Q: What does r2SCAN give for a (10-11)-oriented surface of Sr3SnO in P63/mmc (remark: may be polar)?
A: The surface energy is 0.7 J/m2.

Task: estimate the r2SCAN result for Ni5InSe8 in F-43m.
Answer: volume 20 Å³/atom

As measured, Mn3O4 (I41/amd) has a density of 4.84 g/cm³ (tetragonal, 298 K).
Task: estimate the r²SCAN+U result for tetragonal spinel Mn3O4.
Answer: energy above hull 0.0 meV/atom and density 4.80 g/cm³

Q: What does r2SCAN give for Sr2Zn7 in R-3m?
A: The interband ε2 (3 eV) is 9.2 and the interband ε2 (5 eV) is 4.3.

Q: What does PBEsol give for FePtP in P4/nmm?
A: The lowest optical phonon at the zone centre (negative if imaginary) is 45.93 cm⁻¹.

Task: estimate the r2SCAN result for Hf2MoPt in Fm-3m (remark: metallic, and in good metals electrons carry most of the heat).
Answer: electronic thermal conductivity by Wiedemann Franz at 300 K 56 W/(m K), bulk over shear modulus 2.11, longitudinal sound speed 4.52 km/s, transverse sound speed 2.44 km/s, mean sound speed 2.72 km/s, Debye temperature 310 K and minimum lattice thermal conductivity 0.77 W/(m K)

Task: estimate the r2SCAN result for La4Mg7Ge6 in C2/m.
Answer: formation energy -0.7 eV/atom

Q: What does r2SCAN give for Mg14NbGa in Amm2?
A: The electrons outside the atoms per formula unit is 1.12.

Q: What does r2SCAN give for ordered In0.25Al0.75N in Amm2 ((001) in-plane biaxial strain of -1.5%)?
A: The energy relative to the unstrained cell is 4.430 meV/atom and the mean in-plane stress, positive in tension is -3.991 GPa.

Q: What does r2SCAN give for SrAu10In2 in Fmmm?
A: The resistivity times mean free path along worst axis is 22.9 ×10⁻¹⁶ Ω m².

Task: estimate the r²SCAN+SOC result for p-type transport in MgHg2Se3 in Imm2 (remark: The undoped crystal's own electrons and holes change the coefficient by 10 μV/K or more up to 10¹⁸ per cm³ at 600 K and up to 10¹⁹ at 900 K, and the second set's often at heavier doping and lower temperature too. Those values, of which some even have their sign reversed, hang on the gap, and on giving electrons and holes the same relaxation time. r2SCAN usually makes a gap too narrow. HSE06 gives these bands a gap of 0.88 eV).
Answer: Seebeck coefficient at 300 K (doping 1e+18 per cm³) 481 μV/K, Seebeck coefficient at 300 K (doping 1e+19 per cm³) 292 μV/K, Seebeck coefficient at 300 K (doping 1e+20 per cm³) 143 μV/K and Seebeck coefficient at 300 K (doping 1e+21 per cm³) 54 μV/K

Task: estimate the r2SCAN result for Sr2ZnGe2 in C2/m.
Answer: field gradient Vzz (Zn) -2.17 ×10²¹ V/m², field gradient's asymmetry (Zn) 0.23, quadrupole coupling size (Zn) 6.39 MHz and highest NQR line (Zn) 1.90 MHz

Q: What does r2SCAN give for TlTaWO6 in Ima2?
A: The electrons per atom (filled shells, W 5d) is 3.0, the band centre from the valence band top (filled shells, W 5d) is -4.05 eV, the electrons per atom (filled shells, O 2p) is 4.8 and the band centre from the valence band top (filled shells, O 2p) is -2.17 eV.

Task: estimate the r2SCAN result for CaLaMg in P4/nmm.
Answer: mean Bader charge (Ca) 1.04 e, mean Bader charge (La) 0.33 e and mean Bader charge (Mg) -1.37 e

Q: What does r2SCAN give for GdInF6 in Fm-3m?
A: The effective density of valence states at 300 K is 8.8e+20 per cm³, the distance to the next valence band of its spin is 0.00 eV and the distance to the valence top of the other spin is 0.63 eV.

Task: estimate the r2SCAN result for La2Ag4In5 in Immm (remark: metallic, and in good metals electrons carry most of the heat).
Answer: bulk over shear modulus 2.64, longitudinal sound speed 3.44 km/s, transverse sound speed 1.73 km/s, mean sound speed 1.94 km/s, Debye temperature 200 K and minimum lattice thermal conductivity 0.46 W/(m K)

Task: estimate the MEAM (force field) result for Pt2Al in Pmma ((100) in-plane biaxial strain of -2%).
Answer: energy relative to the unstrained cell 12.73 meV/atom and mean in-plane stress, positive in tension -7.011 GPa

Task: estimate the r²SCAN with HSE06 band edges result for a N monovacancy (VN) in CdCN2 in R-3m (in equilibrium with the competing phases the host would decompose into).
Answer: formation energy with Fermi level in mid gap 1.51 eV

Task: estimate the r²SCAN+rVV10 result for tin gallium oxide glass (Ga/(Sn+Ga) = 0.34) (remark: a learned potential made the glass).
Answer: harmonic heat capacity (500 K) 0.477 J/(g K) and harmonic heat capacity (600 K) 0.494 J/(g K)

Task: estimate the r2SCAN result for CoRuPd2Si2 in P-4m2 (remark: doubtful: the cell and its end members may not have kept one structure).
Answer: energy of mixing from CoPdSi and RuPdSi in the P4/nmm structure -40.59 meV/atom

Task: estimate the r2SCAN result for SrCuAs in P63/mmc.
Answer: energy above hull 0.0 meV/atom, cohesive energy 3.80 eV/atom and density 5.61 g/cm³

Q: What does HSE06 give for Li2AuCuTe2 in P-6m2 (remark: doubtful: it includes the strain energy of another functional's geometry)?
A: The formation energy is -0.6 eV/atom.

Task: estimate the MS0 result for Mg2Sc6O in Fm-3m.
Answer: volume 21 Å³/atom

Q: What does HSE06 give for As on S's site in Li4P2S6 in P-3m1 (site 6i at 0.23 0.77 0.24)?
A: The transition level above valence band (0/-1) is 1.77 eV and the transition level below conduction band (0/-1) is 1.95 eV.